Calculated properties

| Formula | Symmetry | Method | Excess of the minimum direct energy gap over Eg (DFT, TASK functional) [eV] |
|---|---|---|---|
| InCd2LiSe4 | Cm, No. 8 | TASK | 0.00 |